Computed values

interface between Ni₃Sc and a-Al₂O₃ by DFT (r2SCAN) (remark: a learned potential made the glass; this method failed a lab check: effective work function on HfO₂) => effective workfunction Φ_eff 3.867 eV
interface between Os₃Ir and a-SiO₂ by DFT (r2SCAN) (remark: a learned potential made the glass) => effective workfunction Φ_eff 4.694 eV, work function of the metal surface exposed by separating the interface 4.914 eV, rigid work of separation 1.044 J m⁻²
interface between Os₃W and a-Al₂O₃ by DFT (r2SCAN) (remark: a learned potential made the glass; this method failed a lab check: effective work function on HfO₂) => effective workfunction Φ_eff 4.449 eV
interface between crystalline Ta₃ZrN₄ and a-HfO₂, with 4.5 interfacial O atoms per nm² by DFT (r2SCAN) (remark: a learned potential made the glass; this method failed its lab check) => effective workfunction Φ_eff 4.403 eV